First-principles data

- α-PbO2-type TiO2: r2SCAN conventional cell volume 123.2 Å³, number of formula units Z 4, volume per atom 10.26 Å³
- BaGe2P2 (P42mc): r2SCAN unit-cell volume 501.0 Å³, number of formula units Z 4
- intermetallic Fe9Co7 (Pm-3m): r2SCAN unit-cell volume 183.0 Å³, number of atoms in the cell 16
- intermetallic Fe2Pt3Ni (P2/m): PBE volume of the conventional unit cell (6 atoms) 82.95 Å³, volume per atom 13.83 Å³
- Ge2TeS2 (Cc): r²SCAN+rVV10 unit cell volume (Z = 4) 651.0 Å³, volume per atom 32.55 Å³
- intermetallic RuCuGa2 (P4/mmm): r2SCAN cell volume V (4 atoms) 53.36 Å³
- cesium magnesium potassium telluride CsMgKTe2 (C2/m): r2SCAN volume of the conventional unit cell (20 atoms) 870.7 Å³
- zinc-blende Sn0.5Ge0.5: RPBE volume of the unit cell (8 atoms) 246.6 Å³
- RbBaLuIrO6 (F-43m): r2SCAN unit cell volume (40 atoms) 563.2 Å³
- YNiTiS5 (P3): r²SCAN+rVV10 cell volume (80 atoms) 1593 Å³, volume per atom 19.91 Å³
- chromium silicide Cr7Si (Pm-3): MACE-MPA-0 (machine-learned potential) volume of the unit cell (8 atoms) 92.97 Å³
- Cd2ZrO4 (Pbam): SevenNet-l3i5 (machine-learned potential) unit cell volume 190.7 Å³, number of formula units Z 2
- intermetallic Ta6IrRh (Pm-3): HISS+SOC volume of the unit cell 134.4 Å³, number of formula units Z 1
- LiS (P-1): r2SCAN cell volume 71.57 Å³, number of atoms in the cell 4
- intermetallic Ti3NiAgAl (I4/mmm): EAM (force field) cell volume V 398.0 Å³, number of formula units Z 4
- intermetallic PtAuAg2 (R-3m): r2SCAN unit cell volume (hexagonal axes, Z = 3) 200.2 Å³
- intermetallic RuSnPb (Ima2): SevenNet-l3i5 (machine-learned potential) volume of the conventional unit cell (Z = 4) 258.5 Å³
- Rb2PtF6 (P-3m1): rev-vdW-DF2 volume of the unit cell 148.6 Å³, number of atoms in the cell 9, volume per atom 16.51 Å³
- cesium silver iron fluoride Cs2AgFeF6 (Fm-3m): r2SCAN cell volume V (40 atoms) 690.0 Å³, volume per atom 17.25 Å³
- ordered Hg0.125Mg0.875S0.75Se0.25 (P3m1): PBEsol cell volume V (16 atoms) 380.7 Å³
- ordered AgAl0.75Ga0.25Te2 (Cm): r2SCAN unit cell volume 992.4 Å³, number of atoms in the cell 32
- strontium fluoride Sr2F5 (R-3m): r²SCAN+rVV10 unit cell volume (hexagonal axes) 622.0 Å³, number of formula units Z 6, volume per atom 14.81 Å³
- In2AlP2As (I-4m2): GFN1-xTB (tight binding) cell volume V (12 atoms) 297.2 Å³
- lutetium scandium indium oxide Lu5ScIn2O (I4mm): PBEsol volume of the unit cell (Z = 2) 392.4 Å³
- sodium palladium sulfide Na2PdS2 (Cmc2_1): r²SCAN+rVV10 unit cell volume (20 atoms) 391.6 Å³
- copper mercury indium sulfide Cu2HgIn2S5 (Cm): HSE06+D3 volume of the conventional unit cell 428.8 Å³, number of atoms in the cell 20
- zirconium nickel germanide Zr2NiGe2 (C2/m): r²SCAN+rVV10 volume of the conventional unit cell 334.1 Å³, number of atoms in the cell 20
- ScSi2 (Fm-3m): r²SCAN-L cell volume V 240.5 Å³, number of atoms in the cell 12
- intermetallic YNi9In2 (P4/mbm): PBE volume of the conventional unit cell (Z = 2) 326.6 Å³, volume per atom 13.61 Å³
- lanthanum platinum telluride LaPtTe (Pnma): r2SCAN conventional cell volume (Z = 4) 319.0 Å³
- intermetallic PdNi2Zn3 (P4/mmm): r2SCAN volume of the conventional unit cell 74.21 Å³, number of atoms in the cell 6
- Sn5Se4Te (Immm): PBEsol unit cell volume 545.8 Å³, number of formula units Z 2